Simulation summary

Sc2TeS2 (space group Immm)
functional: r2SCAN+rVV10
constant-volume heat capacity at 50 K: 30.0 J/(mol K)
constant-volume heat capacity at 100 K: 68.5 J/(mol K)
constant-volume heat capacity at 200 K: 103.5 J/(mol K)
constant-volume heat capacity at 298 K: 114.5 J/(mol K)
constant-volume heat capacity at 600 K: 122.0 J/(mol K)
constant-volume heat capacity at 1000 K: 123.5 J/(mol K)

MgZn3Se4 (space group I-42m)
functional: r2SCAN
constant-volume heat capacity at 50 K: 64.0 J/(mol K)
constant-volume heat capacity at 100 K: 128.0 J/(mol K)
constant-volume heat capacity at 200 K: 175.2 J/(mol K)
constant-volume heat capacity at 298 K: 188.0 J/(mol K)
constant-volume heat capacity at 600 K: 196.8 J/(mol K)
constant-volume heat capacity at 1000 K: 198.4 J/(mol K)

elpasolite Rb2NaAlF6 (space group Fm-3m)
functional: r2SCAN
constant-volume heat capacity at 50 K: 50 J/(mol K)
constant-volume heat capacity at 100 K: 115 J/(mol K)
constant-volume heat capacity at 200 K: 184 J/(mol K)
constant-volume heat capacity at 298 K: 213 J/(mol K)
constant-volume heat capacity at 600 K: 239 J/(mol K)
constant-volume heat capacity at 1000 K: 246 J/(mol K)

TaP (space group I41md)
functional: r2SCAN
constant-volume heat capacity at 50 K: 7.6 J/(mol K)
constant-volume heat capacity at 100 K: 21.2 J/(mol K)
constant-volume heat capacity at 200 K: 37.0 J/(mol K)
constant-volume heat capacity at 298 K: 43.2 J/(mol K)
constant-volume heat capacity at 600 K: 48.0 J/(mol K)
constant-volume heat capacity at 1000 K: 49.2 J/(mol K)

tetragonal TlSe (space group I4/mcm)
functional: r2SCAN+rVV10
constant-volume heat capacity at 50 K: 30.8 J/(mol K)
constant-volume heat capacity at 100 K: 42.4 J/(mol K)
constant-volume heat capacity at 200 K: 47.8 J/(mol K)
constant-volume heat capacity at 298 K: 48.8 J/(mol K)
constant-volume heat capacity at 600 K: 49.6 J/(mol K)
constant-volume heat capacity at 1000 K: 49.8 J/(mol K)
measured: heat capacity = 50.1 J/(mol K) (α, 298.15 K, weighted average of two measurements)

Y2WO6 (space group P2/c)
functional: r2SCAN
constant-volume heat capacity at 50 K: 22.5 J/(mol K)
constant-volume heat capacity at 100 K: 67.5 J/(mol K)
constant-volume heat capacity at 200 K: 134.1 J/(mol K)
constant-volume heat capacity at 298 K: 170.1 J/(mol K)
constant-volume heat capacity at 600 K: 207.0 J/(mol K)
constant-volume heat capacity at 1000 K: 217.8 J/(mol K)

Sr5As2OS (space group P4/mmm)
functional: r2SCAN+rVV10
constant-volume heat capacity at 50 K: 99.0 J/(mol K)
constant-volume heat capacity at 100 K: 162.9 J/(mol K)
constant-volume heat capacity at 200 K: 200.7 J/(mol K)
constant-volume heat capacity at 298 K: 212.4 J/(mol K)
constant-volume heat capacity at 600 K: 221.4 J/(mol K)
constant-volume heat capacity at 1000 K: 223.2 J/(mol K)

SrB4S7 (space group Pmn21)
functional: r2SCAN
constant-volume heat capacity at 50 K: 34 J/(mol K)
constant-volume heat capacity at 100 K: 90 J/(mol K)
constant-volume heat capacity at 200 K: 172 J/(mol K)
constant-volume heat capacity at 298 K: 221 J/(mol K)
constant-volume heat capacity at 600 K: 274 J/(mol K)
constant-volume heat capacity at 1000 K: 289 J/(mol K)

Ca2Ge7O16 (space group P-4b2)
functional: r2SCAN
constant-volume heat capacity at 50 K: 52 J/(mol K)
constant-volume heat capacity at 100 K: 165 J/(mol K)
constant-volume heat capacity at 200 K: 338 J/(mol K)
constant-volume heat capacity at 298 K: 440 J/(mol K)
constant-volume heat capacity at 600 K: 562 J/(mol K)
constant-volume heat capacity at 1000 K: 600 J/(mol K)

1:2 ordered perovskite Ba3MgTa2O9
functional: r2SCAN
constant-volume heat capacity at 50 K: 60 J/(mol K)
constant-volume heat capacity at 100 K: 147 J/(mol K)
constant-volume heat capacity at 200 K: 252 J/(mol K)
constant-volume heat capacity at 298 K: 302 J/(mol K)
constant-volume heat capacity at 600 K: 352 J/(mol K)
constant-volume heat capacity at 1000 K: 366 J/(mol K)

AgBi5Se8 (space group F-43m)
functional: r2SCAN+rVV10
constant-volume heat capacity at 50 K: 195 J/(mol K)
constant-volume heat capacity at 100 K: 291 J/(mol K)
constant-volume heat capacity at 200 K: 332 J/(mol K)
constant-volume heat capacity at 298 K: 342 J/(mol K)
constant-volume heat capacity at 600 K: 347 J/(mol K)
constant-volume heat capacity at 1000 K: 349 J/(mol K)

Rb2NaCo(CN)6 (space group P21/c)
functional: r2SCAN
constant-volume heat capacity at 50 K: 96 J/(mol K)
constant-volume heat capacity at 100 K: 166 J/(mol K)
constant-volume heat capacity at 200 K: 251 J/(mol K)
constant-volume heat capacity at 298 K: 294 J/(mol K)
constant-volume heat capacity at 600 K: 341 J/(mol K)
constant-volume heat capacity at 1000 K: 366 J/(mol K)

K5NaCe2(SO4)6 (space group C2/m)
functional: r2SCAN+U
constant-volume heat capacity at 50 K: 167 J/(mol K)
constant-volume heat capacity at 100 K: 357 J/(mol K)
constant-volume heat capacity at 200 K: 536 J/(mol K)
constant-volume heat capacity at 298 K: 650 J/(mol K)
constant-volume heat capacity at 600 K: 825 J/(mol K)
constant-volume heat capacity at 1000 K: 897 J/(mol K)

Ba2CrSbO6 (space group Fm-3m)
functional: r2SCAN+U
constant-volume heat capacity at 50 K: 30 J/(mol K)
constant-volume heat capacity at 100 K: 90 J/(mol K)
constant-volume heat capacity at 200 K: 167 J/(mol K)
constant-volume heat capacity at 298 K: 202 J/(mol K)
constant-volume heat capacity at 600 K: 235 J/(mol K)
constant-volume heat capacity at 1000 K: 244 J/(mol K)

Fe2(SO4)3 (space group R-3)
functional: r2SCAN+U
constant-volume heat capacity at 50 K: 46 J/(mol K)
constant-volume heat capacity at 100 K: 117 J/(mol K)
constant-volume heat capacity at 200 K: 211 J/(mol K)
constant-volume heat capacity at 298 K: 270 J/(mol K)
constant-volume heat capacity at 600 K: 360 J/(mol K)
constant-volume heat capacity at 1000 K: 398 J/(mol K)
measured: heat capacity = 265 J/(mol K) (298.15 K)

Zr5Pb3Si (space group P6_3/mcm)
functional: r2SCAN
constant-volume heat capacity at 50 K: 81.0 J/(mol K)
constant-volume heat capacity at 100 K: 154.8 J/(mol K)
constant-volume heat capacity at 200 K: 200.7 J/(mol K)
constant-volume heat capacity at 298 K: 212.4 J/(mol K)
constant-volume heat capacity at 600 K: 221.4 J/(mol K)
constant-volume heat capacity at 1000 K: 223.2 J/(mol K)

TlBaAsS4 (space group P2_1/m)
functional: r2SCAN+rVV10
constant-volume heat capacity at 50 K: 70.0 J/(mol K)
constant-volume heat capacity at 100 K: 112.7 J/(mol K)
constant-volume heat capacity at 200 K: 148.4 J/(mol K)
constant-volume heat capacity at 298 K: 161.0 J/(mol K)
constant-volume heat capacity at 600 K: 170.8 J/(mol K)
constant-volume heat capacity at 1000 K: 172.9 J/(mol K)

MgGaAlS4 (space group I-4)
functional: r2SCAN
constant-volume heat capacity at 50 K: 31.5 J/(mol K)
constant-volume heat capacity at 100 K: 74.9 J/(mol K)
constant-volume heat capacity at 200 K: 128.8 J/(mol K)
constant-volume heat capacity at 298 K: 150.5 J/(mol K)
constant-volume heat capacity at 600 K: 168.0 J/(mol K)
constant-volume heat capacity at 1000 K: 172.2 J/(mol K)

Fe8N (space group I4/mmm)
functional: r2SCAN
constant-volume heat capacity at 50 K: 25.2 J/(mol K)
constant-volume heat capacity at 100 K: 96.3 J/(mol K)
constant-volume heat capacity at 200 K: 168.3 J/(mol K)
constant-volume heat capacity at 298 K: 194.4 J/(mol K)
constant-volume heat capacity at 600 K: 216.0 J/(mol K)
constant-volume heat capacity at 1000 K: 221.4 J/(mol K)

Sr2FeO3Cl (space group P4/nmm)
functional: r2SCAN+U
constant-volume heat capacity at 50 K: 30.8 J/(mol K)
constant-volume heat capacity at 100 K: 80.5 J/(mol K)
constant-volume heat capacity at 200 K: 130.2 J/(mol K)
constant-volume heat capacity at 298 K: 149.8 J/(mol K)
constant-volume heat capacity at 600 K: 167.3 J/(mol K)
constant-volume heat capacity at 1000 K: 172.2 J/(mol K)

CsCl-type YbRh
functional: r2SCAN
constant-volume heat capacity at 50 K: 24.2 J/(mol K)
constant-volume heat capacity at 100 K: 40.6 J/(mol K)
constant-volume heat capacity at 200 K: 47.2 J/(mol K)
constant-volume heat capacity at 298 K: 48.6 J/(mol K)
constant-volume heat capacity at 600 K: 49.6 J/(mol K)
constant-volume heat capacity at 1000 K: 49.8 J/(mol K)

Y4C3 (space group I-43d)
functional: r2SCAN
constant-volume heat capacity at 50 K: 32.9 J/(mol K)
constant-volume heat capacity at 100 K: 78.4 J/(mol K)
constant-volume heat capacity at 200 K: 128.1 J/(mol K)
constant-volume heat capacity at 298 K: 149.1 J/(mol K)
constant-volume heat capacity at 600 K: 167.3 J/(mol K)
constant-volume heat capacity at 1000 K: 171.5 J/(mol K)

columbite MnNb2O6
functional: r2SCAN+U
constant-volume heat capacity at 50 K: 19.8 J/(mol K)
constant-volume heat capacity at 100 K: 67.5 J/(mol K)
constant-volume heat capacity at 200 K: 135.0 J/(mol K)
constant-volume heat capacity at 298 K: 170.1 J/(mol K)
constant-volume heat capacity at 600 K: 207.0 J/(mol K)
constant-volume heat capacity at 1000 K: 217.8 J/(mol K)

Ba2PrSbO6 (space group R-3)
functional: r2SCAN
constant-volume heat capacity at 50 K: 56 J/(mol K)
constant-volume heat capacity at 100 K: 114 J/(mol K)
constant-volume heat capacity at 200 K: 177 J/(mol K)
constant-volume heat capacity at 298 K: 207 J/(mol K)
constant-volume heat capacity at 600 K: 236 J/(mol K)
constant-volume heat capacity at 1000 K: 244 J/(mol K)